Computed values

According to r²SCAN+rVV10 with HSE06 band edges, a VRh₃ (100) contact on Sb₂S₃ (100) (remark: this method failed a lab check: a barrier's change between two metals on one substrate) has an electron barrier of 1.43 eV and a hole barrier of 0.353 eV.
At the HSE06 level, Ag₂SiTe₃ in Cmc2₁, orthorhombic shows an electronic permittivity of 8.87, a refractive index of 2.98, a birefringence of 0.193, a reflectance below the gap of 0.247 and an electronic polarisability of 31.0 Å³ per formula unit.
At the r²SCAN+rVV10 level, TlAg₂ZrBr₈ in P2/m, monoclinic shows a calculated band gap with spin-orbit coupling of 0.00 eV.
According to r²SCAN, Mn₄AuGeN₂ in P6̄m2, hexagonal has a states at Fermi level with spin-orbit coupling of 0.32 per eV per atom.
At the r²SCAN+rVV10 with HSE06 band edges level, Pr₂O₂Se (011̄1) grown on GaTe (201̄) (remark: 4f levels left out) shows a valence offset (film less substrate) of -0.14 eV and a conduction offset (film less substrate) of 1.21 eV.
According to r²SCAN, Ca2AgSn2 in C2/m has a shear modulus of 30 GPa and a Young's modulus of 74 GPa.
According to r²SCAN+rVV10 with HSE06 band edges, I on Te's site in sulvanite Cu3NbTe4 in P-43m (in the growth that favours it most) (remark: further charges may be stable) has a formation energy with Fermi level at valence band top (charge +1) of 0.57 eV, a formation energy with Fermi level at valence band top (charge 0) of 1.65 eV and a formation energy with Fermi level at valence band top (charge -1) of 3.30 eV.
At the r²SCAN level, Mn3As2 in C2/m shows a states at the Fermi level per eV per atom of its element (Mn 3d) of 0.28, a states at the Fermi level per eV per atom of its element (As 4s) of 0.010 and a states at the Fermi level per eV per atom of its element (As 4p) of 0.22.
According to r²SCAN, CaLa2PtO6 in P21/c has an elastic constant (C11) of 220 GPa, an elastic constant (C12) of 145 GPa, an elastic constant (C13) of 98.3 GPa, an elastic constant (C22) of 218 GPa, an elastic constant (C23) of 98.1 GPa and an elastic constant (C33) of 244 GPa.
According to r²SCAN+rVV10, P₂O₃ in P2₁, monoclinic has an electrons per atom (filled shells, P 3p) of 1.7, a band centre from the valence band top (filled shells, P 3p) of -5.14 eV, an electrons per atom (filled shells, O 2p) of 4.6 and a band centre from the valence band top (filled shells, O 2p) of -5.62 eV.
At the r²SCAN+rVV10 level, C₄O₈N₈Cl₄ in P2₁/c, monoclinic shows a nearest neighbours (O–N) of 1.20 Å, a nearest neighbours (N–N) of 1.26 Å, a nearest neighbours (C–N) of 1.28 Å, a nearest neighbours (C–C) of 1.51 Å, a nearest neighbours (N–Cl) of 1.68 Å and a nearest neighbours (C–Cl) of 1.72 Å.
At the r²SCAN level, a complex of W incorporated on the Hf sublattice and Ga incorporated on the Hf sublattice in HfZrO₄ in Pc, monoclinic (an ordered alloy) (remark: a level of Ga_Hf–W_Hf may be missing) shows a metastable transition level above valence band (-2/-3) of 4.27 eV and a metastable transition level above valence band (-5/-6) of 4.52 eV.